First-principles data

Crystal & Symmetry & System & Theory & Remark & Result \\
\hline
CdBr$_3$ & C2 & - & PBEsol & - & hole mass (harmonic mean over directions) 1.930 m_e \\
SnPb3STeSe2 & Pmm2 & - & r2SCAN & doubtful & hole mass (harmonic mean over directions) 0.124 m_e \\
ZrHf$_2$S$_2$Se$_4$ & C2/m & - & BEEF-vdW & - & hole mass (harmonic mean over directions) 0.391 m_e \\
Cs$_2$K$_2$AuCl$_3$ & P4/mmm & - & LDA & - & hole mass (harmonic mean over directions) 0.655 m_e; shear modulus (Hill average) 7.97 GPa; Young's modulus (Hill average) 21.00 GPa; highest zone-centre vibration of the computed cell 158.5 cm⁻¹; energy of mixing from K4AuCl3 and Cs4AuCl3 in the Pm-3m structure 38.31 meV/atom; Poisson's ratio (Hill average) 0.318 \\
LiAgAl$_2$Se$_4$ & I$\bar{4}$ & - & MGGAC & - & hole mass (harmonic mean over directions) 1.618 m_e \\
CaBiBO$_4$ & C2/m & - & PBEsol & - & hole mass (harmonic mean over directions) 1.056 m_e \\
Zr$_3$Mn$_3$Co$_3$Si$_2$Ge & Imm2 & - & r2SCAN+rVV10 & doubtful & hole mass (harmonic mean over directions) 0.513 m_e \\
Al$_6$Se$_5$S & P3m1 & - & GLLB-SC & - & hole mass (harmonic mean over directions) 0.707 m_e \\
CaLiBi & P4/nmm & - & PBEsol & - & hole mass (harmonic mean over directions) 0.162 m_e; shear modulus (Hill average) 24.91 GPa; Young's modulus (Hill average) 60.25 GPa; elastic constant C11 77.72 GPa; elastic constant C12 12.66 GPa \\
Nb$_2$SbO$_7$F & Cmmm & (001)-plane biaxial strain: +3%, cell clamped out of plane & r2SCAN & - & hole mass (harmonic mean over directions) 2.409 m_e; energy relative to the unstrained cell 34.38 meV/atom; mean in-plane stress, positive in tension 14.47 GPa \\
MgCdHg$_4$S$_6$ & Cm & - & LDA & - & hole mass (harmonic mean over directions) 0.184 m_e \\
C$_6$H$_8$B$_2$O$_4$ & P$\bar{1}$ & biaxially strained by +1.2% in the (010) plane & HSE06+D3 & doubtful & hole mass (harmonic mean over directions) 1.607 m_e \\
HfZr$_3$O$_8$ & P1 & - & r2SCAN+D3(BJ) & doubtful & hole mass (harmonic mean over directions) 2.676 m_e \\
C$_{18}$H$_{16}$S$_2$ & P2$_1$/c & pressure: 3 GPa & SCC-DFTB+LJ (tight binding) & doubtful & hole mass (harmonic mean over directions) 3.354 m_e \\
calcium pyroantimonate (Ca$_2$Sb$_2$O$_7$) & C2/m & - & LDA & - & hole mass (harmonic mean over directions) 1.982 m_e \\
Na$_3$InP$_2$ & Ibam & - & HLE17 & - & hole mass (harmonic mean over directions) 0.564 m_e \\
Rb$_2$PdTeSe & Imm2 & - & LDA & - & hole mass (harmonic mean over directions) 0.862 m_e \\
Tl$_2$Cu$_2$HfSe$_4$ & C2/m & - & LDA & doubtful: the gap is so narrow that the bands may be inverted & hole mass (harmonic mean over directions) 0.552 m_e \\
GeAs$_4$STe$_6$ & P$\bar{3}$m1 & - & rev-vdW-DF2 & - & hole mass (harmonic mean over directions) 0.150 m_e \\
MgOsO4 & Cmmm & - & HSE12+SOC & doubtful & hole mass (harmonic mean over directions) 1.448 m_e \\
TlNiGaF$_6$ & P312 & - & r2SCAN & - & hole mass (harmonic mean over directions) 6.151 m_e; shear modulus (Hill average) 17.63 GPa; Young's modulus (Hill average) 47.14 GPa; elastic constant C11 91.57 GPa; elastic constant C12 48.92 GPa; elastic constant C13 31.33 GPa \\
SrMoS4 & I41/amd & +1.5% biaxial strain in the (001) plane & vdW-DF-cx & - & hole mass (harmonic mean over directions) 2.054 m_e \\
C$_2$H$_8$N$_2$ & P2$_1$/c & - & MS-PBEl & doubtful & hole mass (harmonic mean over directions) 1.615 m_e \\
YMoN$_3$ & Ama2 & - & r2SCAN+rVV10 & - & hole mass (harmonic mean over directions) 0.839 m_e \\
In$_8$P$_7$Sb & P$\bar{4}$m2 & - & r2SCAN & - & hole mass (harmonic mean over directions) 0.142 m_e; shear modulus (Hill average) 32.38 GPa; Young's modulus (Hill average) 83.17 GPa; elastic constant C11 114.6 GPa; elastic constant C12 28.19 GPa \\
Pb2I3Br & P-3m1 & on the lattice of Ba2I3Br & PBEsol & doubtful & hole mass (harmonic mean over directions) 1.040 m_e \\
Cu3Bi3Te5Se & Cm & - & HSE06 & doubtful & hole mass (harmonic mean over directions) 0.531 m_e \\
Ba3MgTa2O9 & P-3m1 & - & HSE06 & doubtful & hole mass (harmonic mean over directions) 1.247 m_e \\
WMoO$_6$ & - & free-standing 2D crystal, strained +0.8% along both in-plane axes & r2SCAN & - & hole mass (harmonic mean over directions) 1.182 m_e; energy relative to the unstrained cell 1.183 meV/atom; mean in-plane stress, positive in tension 1.622 N/m \\
orthorhombic tridymite (SiO2) & C2221 & - & HSE06 & doubtful & hole mass (harmonic mean over directions) 2.132 m_e \\
Ga3AlPAs3 & P3m1 & +1% biaxial strain in the (10-10) plane & r2SCAN & - & hole mass (harmonic mean over directions) 0.202 m_e; energy relative to the unstrained cell 2.210 meV/atom; mean in-plane stress, positive in tension 1.654 GPa \\
In$_3$GaAl$_6$As$_6$Sb$_4$ & C2 & uniaxially strained by +2% along [100] & PBEsol & - & hole mass (harmonic mean over directions) 0.114 m_e; energy relative to the unstrained cell 1.939 meV/atom; uniaxial stress, positive in tension 1.187 GPa \\